formula; method; remark; conduction offset (film less substrate) [eV]
F-43m GaP(110)/I-42d CuInS2(110); hybrid DFT (HSE06); this method missed its lab check; 1.03